First-principles data

LiTiF5 (space group C2/c, #15), Nb_Ti; r²SCAN with HSE06 band edges (remark: further charges may be stable); 300 K emission peak width (FWHM) for capture of a VBM hole by the 0 charge state 0.79 eV
CaSbAsO6 (space group P-31c); DFT (r2SCAN); electronic contribution to the dielectric constant 3.37; ε_ion 6.13; n 1.84; Δn 0.183; reflectance R (hν < E_g) 0.087; α_el 11.8 Å³ per formula unit
HfPd8 (space group I4/mmm, #139); DFT (r2SCAN); closest Hf–Pd contact distance 2.78 Å; d_NN(Pd–Pd) 2.78 Å
YZn3Si (space group I4mm, #107); DFT (r2SCAN); closest Zn–Si contact distance 2.36 Å; d_NN(Zn–Zn) 2.49 Å; closest Y–Si contact distance 3.04 Å
ScCrN2 (space group R-3m, #166), 600 K; DFT (r2SCAN); lattice thermal conductivity along the a axis 20 W m-1 K-1; lattice contribution to the b-axis thermal conductivity 20 W m-1 K-1; c-axis lattice thermal conductivity 17 W m-1 K-1
K3Sm2ErTe6 (space group C2/m); r²SCAN+rVV10 shifted to the HSE06 gap (remark: 4f levels left out); calculated absorption threshold measured from the band-gap energy 0.91 eV; energy at which direct absorption first reaches 10 per micrometre 2.88 eV; linear absorption coefficient (direct transitions, 589 nm) 0.00 per μm; ideal solar cell efficiency for a 0.5 μm thick absorber with direct absorption only 4.6 %
Sc2PtAu (space group P4/mmm, #123); DFT (r2SCAN); 3d-projected electron count per Sc site in the occupied bands 1.8; band center ε_3d − E_F of occupied Sc states -2.77 eV; 5d-projected electron count per Pt site in the occupied bands 9.0; band center ε_5d − E_F of occupied Pt states -3.83 eV; 5d-projected electron count per Au site in the occupied bands 9.6; band center ε_5d − E_F of occupied Au states -5.17 eV
delafossite AgAlO2 (space group R-3m, #166), C_O, chemical potentials set by the host's decomposition products; r²SCAN with HSE06 band edges; defect formation enthalpy with the Fermi energy at midgap 9.60 eV